Crystal  Symmetry  Functional  Remark  Result
Ba2 Rh2 Zn1  R-3m  PBEsol  without LO-TO splitting  highest optical phonon frequency at Γ 217 1/cm
Fe1 Lu6 Sb2  P-62m  r2SCAN  -  DOS(EF) (with SOC) 0.56 per eV per atom
Mg1 P6 Pa2 Sr3  C2/m  r2SCAN+rVV10  -  mean net atomic charge of Sr from Bader analysis 1.43 e; mean net atomic charge of Pa from Bader analysis 2.03 e; mean net atomic charge of Mg from Bader analysis 1.67 e; mean net atomic charge of P from Bader analysis -1.67 e
Ba4Zr4Al14Te  P2/m  r2SCAN  -  volume per atom 27.7 Å³ per atom